Simulation summary

At the MACE-MPA-0 (machine-learned potential) level, La2Zr2O7 (Fd-3m) shows a unit-cell volume of 1289 Å³, a number of formula units Z of 8 and a volume per atom of 14.65 Å³. At the PET-OMat-S (machine-learned potential) level, B2 FeCo shows a unit-cell volume of 22.96 Å³ and a number of atoms in the cell of 2.